First-principles data

A15 Mo3Al in Pm-3n was studied in PBEsol, where its λ × mean-squared phonon energy equals 206 meV² and its logarithmic average phonon frequency ω_log equals 24.8 meV. Within r2SCAN, monoclinic Cu2 Ni1 Pd1 Sr4 in Pm is found to have a λ × mean-squared phonon energy of 28 meV² and an ω_log (r2SCAN) of 10.3 meV. Sc3Mg5 in Im-3m was studied in PBEsol, where its λ × mean-squared phonon energy equals 121 meV² and its logarithmic average phonon frequency ω_log equals 15.2 meV.